Calculated properties

r²SCAN gives NbPd7 [I4/mmm] a formation energy of -0.3 eV per atom.

r2SCAN+rVV10 predicts that CsNaPdBi2 [Cmcm] has a distance to the next valence band of 0.00 eV.

r²SCAN gives Ge7Sn with an a-Lu0.6Hf0.4O1.24N0.31 overlayer (remark: a learned potential made the glass; this method failed its lab check) an insulator density of 9.403 g/cm³ and an insulator's optical permittivity of 4.305.

r2SCAN+rVV10 gives CrSeI [P-3m1] a volume of 26 Å³ per atom.

phonons alone in r2SCAN, at 300 K predicts that Pd5Al6 [P-3m1] has a mean free path of electrons at 300 K in r2SCAN of 11.8 nm.

r²SCAN predicts that YbSn(PO4)2 [C2/c] has a theoretical band gap of 0.0 eV.

HSE gives Sb on Te's site in Ba2SrTeO6 [R-3] (remark: further charges may be stable) a transition level above valence band (+1/-1) of 0.97 eV and a transition level below conduction band (+1/-1) of 4.31 eV.

r2SCAN+rVV10 predicts that the (101) surface of V3Cr2Ru [P4/mmm] (5.5 Å film) has a density of states within about 0.2 eV of the Fermi level of 0.936 states/eV per atom.